Computed values

| formula | symmetry | theory | quadrupole coupling size (S) [MHz] | highest NQR line (S) [MHz] |
|---|---|---|---|---|
| Tb2Ti2O5S2 | I4/mmm | DFT (r2SCAN) | 1.45 | 0.727 |